Calculated properties

## NiAg5 (space group Cmmm, #65), biaxial ε_∥ = -0.75%, (001) plane
MACE-MPA-0 (machine-learned potential) results
strain energy E_s: 0.482 meV per atom
mean in-plane stress σ_∥ (positive = tensile): -0.627 GPa

## Ta2Nb2VC5 (space group R3m, #160), biaxial ε_∥ = -0.75%, (0001) plane
PBEsol results
remark: doubtful
strain energy E_s: 2.295 meV per atom

## Li2MgBr4 (space group Cmmm, #65), +0.8% strain applied along the [010] axis
r2SCAN results
strain energy E_s: 0.123 meV per atom
uniaxial stress (tension positive): 0.224 GPa

## Al3P2As (space group I-4m2, #119), biaxial ε_∥ = +1.5%, (001) plane
Hartree-Fock results
strain energy E_s: 3.902 meV per atom
mean in-plane stress σ_∥ (positive = tensile): 2.282 GPa